Simulation summary

With r2SCAN+D3(BJ), we obtain for Nb₅Te₂ (space group I4/mmm) a cell volume (14 atoms) of 291.7 Å³ and a volume per atom of 20.84 Å³.
With LDA, we obtain for Cu₂ZnGe (space group Fm3̄m) a volume of the conventional unit cell (16 atoms) of 204.6 Å³ and a volume per atom of 12.79 Å³.